[r2SCAN+D3(BJ)] As2Se3 (space group R-3m, #166): volume of the unit cell (hexagonal axes, 15 atoms) = 343.6 Å³, volume per atom = 22.91 Å³
[PBEsol] Au3In (space group Fmmm): unit cell volume (Z = 8) = 572.7 Å³
[vdW-DF3-opt2] bismuth indium selenide (Bi3InSe6) (space group R3m, #160): cell volume (hexagonal axes) = 838.6 Å³, number of atoms in the cell = 30
[r2SCAN+SOC] Sc3Au2Zn2Sn2 intermetallic (space group Cm, #8): conventional cell volume = 353.0 Å³, number of formula units Z = 2
[PET-MAD-S 1.6 (machine-learned potential)] vacancy-ordered double perovskite Cs2TeCl6 (space group Fm-3m): cell volume V = 1173 Å³, number of formula units Z = 4, volume per atom = 32.59 Å³
[LDA] SiC (space group P-6m2, #187): volume of the unit cell (2 atoms) = 17.65 Å³
[PBEsol] Sc4SnC2Se (space group P-6m2, #187): unit cell volume (Z = 1) = 135.2 Å³, volume per atom = 16.90 Å³
[PET-OMat-S+D3(BJ) (machine-learned potential)] cubic perovskite CsCaH3: volume of the conventional unit cell (Z = 1) = 95.08 Å³